formula  space group  method  result  measured
potassium tetrafluorocuprate(II)  Cmce, no. 64  DFT-r2SCAN  magnetization 0.11 T  -
Mn3Ga  I4/mmm  DFT-r2SCAN  magnetization 0.69 T; Fermi-level spin polarization magnitude 2 %  saturation magnetisation = 0.23 T (D0_22, 298 K)
V2Mn3Al  Cmmm  DFT-r2SCAN  magnetization 0.57 T; degree of spin polarisation at the Fermi energy 73 %  -
Fr2U3S6  C2/m, no. 12  r²SCAN+rVV10  magnetization 0.26 T; degree of spin polarisation at the Fermi energy 100 %  -
CrFeNi2  P4/mmm, no. 123  DFT-r2SCAN  magnetization 0.027 T; degree of spin polarisation at the Fermi energy 84 %  -
LaU2O7  P21/m, no. 11  r²SCAN+U  magnetization 0.086 T  -
LaMoO4  I41/a, no. 88  r²SCAN+U  magnetization 0.14 T  -
ZnPtTaO6  P42nm, no. 102  DFT-r2SCAN  magnetization 0.12 T; degree of spin polarisation at the Fermi energy -71 %  -
LaCo9Ga4  I4/mcm  DFT-r2SCAN  magnetization 0.84 T; degree of spin polarisation at the Fermi energy -42 %  -
MgPd14Au  Amm2, no. 38  DFT-r2SCAN  magnetization 0.20 T; degree of spin polarisation at the Fermi energy -64 %  -
Sc2Fe9Al8  R-3m, no. 166  DFT-r2SCAN  magnetization 0.74 T; degree of spin polarisation at the Fermi energy -25 %  -
Ni5Pt7  C2/m  DFT-r2SCAN  magnetization 0.49 T; degree of spin polarisation at the Fermi energy -53 %  -
Hf3Fe2Rh  P4/mmm, no. 123  DFT-r2SCAN  magnetization 0.12 T; degree of spin polarisation at the Fermi energy 44 %  -
Ca6GaGe2  Immm  DFT-r2SCAN  magnetization 0.068 T; degree of spin polarisation at the Fermi energy 75 %  -
Gd2V2O7  C2  r²SCAN+U  magnetization 0.14 T  -
NiCuAu4  C2/m, no. 12  DFT-r2SCAN  magnetization 0.073 T; degree of spin polarisation at the Fermi energy -23 %  -
Ce4UO8S2  R-3m, no. 166  r²SCAN+rVV10  magnetization 0.097 T; degree of spin polarisation at the Fermi energy 100 %  -
Tl4Ce3YS8  R-3m, no. 166  r²SCAN+rVV10  magnetization 0.079 T  -
Tl6PuBr8  P-31m, no. 162  r²SCAN+U  magnetization 0.13 T  -
AgTiF6  P-1, no. 2  r²SCAN+U  magnetization 0.00 T; energy change from FM to the most stable non-FM ordering -5 meV per magnetic atom  -
FeOsO4  P2/c  r²SCAN+U  magnetization 0.37 T; energy change from FM to the most stable non-FM ordering -348 meV per magnetic atom  -
Rb2K3O3  Cm, no. 8  r²SCAN+rVV10  magnetization 0.051 T; degree of spin polarisation at the Fermi energy -100 %  -
V3MoS8  Cm  r²SCAN+rVV10  magnetization 0.14 T; degree of spin polarisation at the Fermi energy -11 %  -
Sc2PdSi2  C2/m, no. 12  DFT-r2SCAN  magnetization 0.072 T; degree of spin polarisation at the Fermi energy 24 %  -
NaVI4  P-1, no. 2  r²SCAN+U+rVV10  magnetization 0.11 T  -
C10H8Cl2CuN2  P-1, no. 2  r²SCAN+rVV10  magnetization 0.047 T  -
Ag2Cu2F5  Cm  DFT-r2SCAN  magnetization 0.099 T; degree of spin polarisation at the Fermi energy -100 %  -
CeIBr  P63/mmc  r²SCAN+rVV10  magnetization 0.001 T; degree of spin polarisation at the Fermi energy -43 %  -
Zr8Co3Cu  C222, no. 21  DFT-r2SCAN  magnetization 0.060 T; degree of spin polarisation at the Fermi energy -9 %  -
Ag4NiF6  P4/mnc  r²SCAN+U  magnetization 0.15 T  -
RbNiRhBr6  P312  r²SCAN+U+rVV10  magnetization 0.083 T  -
C13H13CuN3O3  P21, no. 4  r²SCAN+rVV10  magnetization 0.036 T  -